{"compound": "tetragonal MgF2", "system": "hole transport", "method": "PBEsol on HSE06 bands", "remark": "At their thermal speed the carriers would travel less than 0.5 nm between collisions, so transport in bands, which the calculation assumes, doesn't hold", "total DOS mass m_d* at T = 300 K [mₑ]": 3.0, "effective DOS N_eff (T = 300 K) [×10¹⁹ per cm³]": 13, "S (model, 1e18 cm⁻³, 300 K) [uV/K]": 580, "highest model-predicted power factor (PF) at 300 K [μW/(cm K²)]": 1.9, "ion-clamped dielectric constant": 1.90, "total dielectric constant (electronic + ionic)": 5.3}
{"compound": "chalcopyrite AgAlS2", "system": "electrons as charge carriers", "method": "PBEsol on HSE06 bands", "total DOS mass m_d* at T = 300 K [mₑ]": 0.24, "effective DOS N_eff (T = 300 K) [×10¹⁹ per cm³]": 0.30, "S (model, 1e18 cm⁻³, 300 K) [uV/K]": -270, "highest model-predicted power factor (PF) at 300 K [μW/(cm K²)]": 5.0, "ion-clamped dielectric constant": 5.10, "total dielectric constant (electronic + ionic)": 7.6}